Calculated properties

Al2PAs [Cm]
functional: r²SCAN
unit cell volume: 519.3 Å³
number of formula units Z: 6
volume per atom: 21.64 Å³

Ga₄AlN₃P₂ [R3m, #160]
functional: PBEsol
unit cell volume (hexagonal axes, 30 atoms): 430.5 Å³

In₃BN₄ [P4̄3m, #215]
functional: mBEEF
volume of the conventional unit cell (8 atoms): 99.95 Å³

9R-BaRuO3 [R-3m]
functional: optB86b-vdW
cell volume V (hexagonal axes, Z = 9): 614.7 Å³
volume per atom: 13.66 Å³

NaGaSe₂ [I4/mcm, #140]
functional: HSE06+D3
volume of the conventional unit cell (Z = 4): 341.9 Å³

LuPt₂Al₃ [P6/mmm, #191]
functional: r²SCAN
cell volume: 102.1 Å³
number of formula units Z: 1

Pt₂AsTe [P6̄m2, #187]
functional: mBEEF
volume of the conventional unit cell: 76.45 Å³
number of atoms in the cell: 4

SrCaCo2N2 [P4/mmm]
functional: r²SCAN
conventional cell volume (6 atoms): 97.62 Å³

Pd₇GeAs₂ [I4/mmm, #139]
functional: r²SCAN
unit cell volume (20 atoms): 319.2 Å³

strontium zinc tungstate (Sr₂ZnWO₆) [Fm3̄m, #225]
functional: AM05
cell volume: 502.6 Å³
number of atoms in the cell: 40
volume per atom: 12.57 Å³

LuHfTi₂Ge₂ [P4/nmm, #129]
functional: r²SCAN
cell volume V (12 atoms): 226.3 Å³
volume per atom: 18.86 Å³

Hf₃S₂ [I4/mmm, #139]
functional: r2SCAN+D4
conventional cell volume: 186.4 Å³
number of formula units Z: 2

PtPd₄Ag₄ [I4/mmm, #139]
functional: PBEsol
unit-cell volume: 277.2 Å³
number of atoms in the cell: 18

CoPt₂Pd [P4/mmm, #123]
functional: PBEsol
cell volume (4 atoms): 55.49 Å³

Ni₄N₃ [I4/mmm, #139]
functional: PBEsol
cell volume (Z = 2): 118.5 Å³
volume per atom: 8.466 Å³

rock-salt tantalum carbide [Fm3̄m, #225]
functional: PBE
conventional cell volume: 89.83 Å³
number of atoms in the cell: 8

Ni₅Cd [P4/mmm, #123]
functional: r²SCAN
cell volume V (Z = 1): 71.59 Å³

Sr₂Ga₃Si₄ [C2/m, #12]
functional: r²SCAN
conventional cell volume: 3378 Å³
number of formula units Z: 16

dizirconium carbide (Zr₂C) [R3̄m, #166]
functional: rev-vdW-DF2
unit cell volume (hexagonal axes, 9 atoms): 153.1 Å³

MoRu₅ [P6̄2m, #189]
functional: r²SCAN
cell volume V: 82.93 Å³
number of atoms in the cell: 6

NOClF₄ [Cm, #8]
functional: r2SCAN+D4
unit cell volume (14 atoms): 206.9 Å³
volume per atom: 14.78 Å³

DyCu₄Zn₂ [I4/mmm, #139]
functional: r²SCAN
unit cell volume: 200.6 Å³
number of atoms in the cell: 14

Gd₂CI [P6₃/mmc, #194]
functional: r²SCAN
cell volume: 188.7 Å³
number of formula units Z: 2
volume per atom: 23.59 Å³

Nb4AlC3 [P63/mmc]
functional: r2SCANh
unit cell volume: 206.1 Å³
number of formula units Z: 2
volume per atom: 12.88 Å³

Nb₂V₂B₃ [C2/m, #12]
functional: HSE06
unit cell volume (Z = 2): 169.0 Å³

ordered Ga₀.₅Al₀.₅P₀.₆₂₅As₀.₃₇₅ [Pmm2, #25]
functional: r²SCAN
cell volume (16 atoms): 340.0 Å³

Pt2Mo-type MoNi₂ [Immm, #71]
functional: r²SCAN
conventional cell volume (Z = 2): 72.12 Å³

magnesium hexafluorostannate (MgSnF₆) [P312, #149]
functional: WC
unit cell volume: 101.5 Å³
number of atoms in the cell: 8

BaAu5 [P6/mmm]
functional: r2SCAN+D3(BJ)
cell volume: 131.3 Å³
number of formula units Z: 1

CoPtSi2 [Pmn21]
functional: SevenNet-l3i5 (machine-learned potential)
unit cell volume (Z = 2): 108.1 Å³

ordered LaGa₀.₅Al₀.₅O₃ [R3̄, #148]
functional: LDA
volume of the unit cell (hexagonal axes): 328.8 Å³
number of atoms in the cell: 30
volume per atom: 10.96 Å³

ordered Mg₀.₂Cd₀.₄Hg₀.₄Te [I4̄m2, #119]
functional: HSE06
unit cell volume: 700.3 Å³
number of atoms in the cell: 20